Computed values

α-quartz SiO₂ (P3₂21, no. 154), Hf–Ga complex (Hf_Si–Ga_Si); PBE0 (remark: Ga_Si–Hf_Si(0) has rearranged away from the named sites); pairing energy (energy released on pairing) for Ga_Si× + Hf_Si× -> (Ga_Si-Hf_Si)×: 0.36 eV
TiNb₃V₈ (P3m1, no. 156); r²SCAN; superconducting critical temperature T_c at μ* = 0.10: 6.2 K; superconducting critical temperature T_c at μ* = 0.16: 2.9 K
Zn4SeS3 (R3m), at 300 K; r²SCAN; κ_lat (a axis): 19 W/mK; lattice contribution to the b-axis thermal conductivity: 19 W/mK; lattice thermal conductivity along [001]: 17 W/mK
Ti₄Sn₂CN (P3̄m1, no. 164), 119Sn Mössbauer effect; r²SCAN; δ(Sn) relative to CaSnO₃ or SnO₂: 2.02 mm/s; Mössbauer quadrupole splitting of tin: 2.37 mm/s; electric field gradient (EFG) V_zz at tin nuclei: -28.6 ×10²¹ V/m²; asymmetry parameter of the electric field gradient at Sn: 0.00
GeSiTe₃ (P3̄1m, no. 162), neutral Si monovacancy (V_Si), under silicon-rich conditions; r2SCAN+rVV10; defect formation energy without geometry optimisation: 2.95 eV
Mn₂TiSnO₆ (R3, no. 146); r2SCAN+U shifted to the HSE06 gap; energy at which direct absorption first reaches 1 per micrometre: 3.41 eV; computed absorption onset relative to the band gap: 0.29 eV; energy at which direct absorption first reaches 10 per micrometre: 3.55 eV; direct absorption coefficient at 589 nm: 0.00 per μm; η_max of an ideal 0.5 μm thick solar cell (direct transitions only): 1.6 %
ordered CdTe₀.₂₅Se₀.₇₅ (Pmm2, no. 25), electron carriers; r2SCAN + spin-orbit coupling; Seebeck coefficient at room temperature and a carrier concentration of 1e+18 cm⁻³: -197 μV/K; Seebeck coefficient at room temperature and a carrier concentration of 1e+19 cm⁻³: -65 μV/K
PuNiGa (P6̄2m, no. 189); r²SCAN; worst-axis ρ_0λ: 71.2 ×10⁻¹⁶ Ω m²
ErNiC2 (Amm2); r²SCAN; density of states at the Fermi level: 0.24 per eV per atom
ordered Ga₀.₆Al₀.₄As₀.₈Sb₀.₂ (R3m, no. 160); GGA-PBEsol; atomic volume: 24.0 Å3/atom
SrMnPtO₆ (P312, no. 149); r²SCAN; total magnetic moment per atom: 0.00 μB/atom
CoIn2 on ZnO(0001); r²SCAN; interfacial energy σ: 0.82 J m-2
SrLaGa₃O₇ (Cmm2, no. 35), O monovacancy (V_O), defect at 4d (0.15, 0, 0.81), synthesis conditions under which it forms most readily; r2SCAN with HSE06 band edges (remark: further charges may be stable); formation energy in the +1 charge state with the Fermi level at the valence band maximum: -2.02 eV; formation energy in the 0 charge state with the Fermi level at the valence band maximum: 0.65 eV
C₆H₄FNO₂ (P1, no. 1), under an applied pressure of 2 GPa; r2SCAN+D3(BJ); lattice parameter a: 3.480 Å; cell length b: 6.402 Å; unit cell dimension c: 6.281 Å; mass density: 1.908 g/cm^3; avg. NN distance r_NN: 1.174 Å; average first-shell bond length around the F site: 1.330 Å
AlSb/GaSb on Al0.3125Ga0.6875Sb(001); HSE06 + spin-orbit coupling; band offset CBM(GaSb) − CBM(AlSb): -0.462 eV; band offset VBM(AlSb) − VBM(GaSb): -0.463 eV; computed energy gap of AlSb: 1.48 eV; computed energy gap of GaSb: 0.557 eV; vs experiment: the interface of GaSb with AlSb: conduction band offset = 0.487 eV (AlSb's edge is the higher, 300 K), valence band offset = 0.4 eV (in size, superlattice, photoemission)
HoCd₂ (P6/mmm, no. 191); r²SCAN (remark: 4f levels left out); computed E_gap: 0.00 eV
brownmillerite-type Ca₂Al₂O₅, substitutional Sb on the Ca site (Sb_Ca), 1 in every 8 substituted; r²SCAN; computed largest E_g near the Fermi energy: 2.064 eV; computed electronic gap between occupied and empty levels: 1.219 eV
Li₂AcInO₄ (I4̄2m, no. 121); r²SCAN; Ac 5f PDOS per atom integrated over occupied states: 0.5; mean energy of the filled actinium 5f states measured from the valence band edge: -1.55 eV; O 2p PDOS per atom integrated over occupied states: 5.0; mean energy of the filled oxygen 2p states measured from the valence band edge: -1.28 eV
Sr₂ScRuO₆ (Fm3̄m, no. 225); PBEsol+DMFT (remark: not the ground state); largest long-lived d-shell local moment in the paramagnetic state: 2.317 μ_B; max. d-shell μ_inst: 2.635 μ_B
Ti₃Pd₄ (I4/mmm, no. 139), (114) surface plane; r²SCAN; specific surface energy: 1.73 J m-2
MnVSiO4 (Pnma); r2SCAN+U; bulk elastic modulus: 136 GPa
a-ZrO₂-Al₂O₃ (molar ratio 69.3:30.7); r2SCAN+rVV10 (remark: a learned potential made the glass); ρ: 4.61 g/cm^3
MgIn₄Sn (C2/c, no. 15); r²SCAN; interband imaginary permittivity ε″ at 3 eV: 5.8; interband imaginary permittivity ε″ at 5 eV: 1.3
Ti4WC5 (I4/m), dilute Cu solute; r²SCAN; copper heat of solution: 2.78 eV; Cu dissolution enthalpy under solute-saturated conditions: 2.78 eV; change in supercell volume due to one Cu atom: 9.5 Å3; solution enthalpy difference (at saturation minus from the element): 0.00 eV